Simulation summary

EuPdRuAs2 [P4/nmm] by PBE (remark: another spin order may be lower) → total spin moment 6.78 μB/formula unit
spinel MgRh2O4 [Fd-3m] by r²SCAN → net magnetisation 0.00 μB per formula unit
Fe6Pd12Cu [R-3] by r²SCAN → magnetic moment per formula unit 23.16 μB
PrFe2B2 [I4/mmm] by r2SCAN+rVV10 (remark: 4f moments left out) → net magnetisation 2.67 μB per formula unit
Ca4PdCd3 [P4/mmm] by r²SCAN → magnetic moment per formula unit 0.00 μB
CuMgF5 [C2/c] by r²SCAN → magnetic moment 0.00 μB per formula unit
GdYB8 [Cmmm] by r²SCAN → magnetic moment 0.00 μB/formula unit
Mn3As2 [Pn-3m] by r²SCAN → magnetic moment 0.00 μB/formula unit
Na2LuBiS4 [P2/m] by r2SCAN+rVV10 → net moment per formula unit 0.00 μB
VCo5 [Cmmm] by SCAN+rVV10 (remark: doubtful) → total magnetic moment per formula unit 6.37 μB
Zn3S2Cl2 [Cm] by r²SCAN → total spin moment 0.00 μB per formula unit
RhAl2Si2 [C2/m] by r²SCAN → total spin moment 0.00 μB/formula unit
AgCrBr4 [P2/m] by r2SCAN+U+rVV10 → net magnetisation 0.00 μB per formula unit
CoZn3 [P63/mmc] by r²SCAN → magnetic moment per formula unit 0.00 μB
Ba3In2Ge2Br2 [P63/mmc] by r2SCAN+rVV10 → total magnetic moment per formula unit 0.00 μB
LaAg(IO3)4 [Cc] by r2SCAN+rVV10 → total spin moment 0.00 μB per formula unit